DFT results

compound  space group  method  remark  ΔH_f [eV/atom]  measured
GaAl2P3  Pmn21, No. 31  DFT-r2SCAN  -  -0.67  -
Cs2AgYbBr6  Fm-3m  r2SCAN+rVV10  -  -1.73  -
Cu2HgSnS2Te2  Fmm2  LAK  doubtful: it includes the strain energy of another functional's geometry  -0.24  -
RuGe  R-3m  PET-OMAD-S (machine-learned potential)  -  0.11  -
Ca2Cu2ZrS5  C2/m, No. 12  DFT-r2SCAN  -  -1.59  -
TiW3N4  Pm-3m  DFT-r2SCAN  -  -0.31  -
parawollastonite-type CdSiO3  -  PET-OMat (a learned potential that was trained on PBE), at its own relaxed structure and not DFT's  -  -2.12  formation enthalpy -1189 kJ/mol (monoclinic, 298 K)
TaMo3Se6Te2  Cm  r2SCAN+D3(BJ)  -  -0.65  -
LaYRh  P21/c, No. 14  DFT-r2SCAN  -  -0.58  -
AlB2-type HfB2  P6/mmm  DFT (LDA)  -  -1.10  formation enthalpy -336.1 kJ/mol, or -1.161 eV/atom (298 K)
TiNb2O6  P42/mnm, No. 136  r2SCAN+U+rVV10  -  -3.00  -
Ba3GeO4  Pmn21, No. 31  r2SCANh  -  -2.45  -
SnS  P213  DFT-r2SCAN  -  -0.45  SnS (Pnma): formation enthalpy -100.4 kJ/mol (298 K, marked uncertain)
CoGaSn  Ima2, No. 46  DFT (LDA)  doubtful: it includes the strain energy of another functional's geometry  -0.13  -
AuCu8  I4/mmm, No. 139  MS-B86bl  doubtful: it includes the strain energy of another functional's geometry  -0.02  -
Hf2CuBi  P21/m, No. 11  DFT-r2SCAN  -  -0.15  -
FeRh5Ir2  I4/mmm, No. 139  DFT-r2SCAN  -  -0.05  -
InAlN2  Pna21, No. 33  DFT-r2SCAN  -  -0.85  -
Ga2AlPSe3  Cm, No. 8  r2SCAN+rVV10  -  -0.72  -
Zn3SnSe5  P21, No. 4  r2SCAN+rVV10  -  -0.67  -
Ag2ZnSnS3Te  Cm  MACE-MPA-0+D3(BJ) (machine-learned potential)  -  -0.35  -
MgZr3N  Pmmm  DFT-PBEsol  -  -0.79  -
Ga4P3Bi  I-42m, No. 121  PET-OMat-S (machine-learned potential)  -  -0.24  -
Tl2GaNp3O12  C2/m  DFT-r2SCAN  -  -2.40  -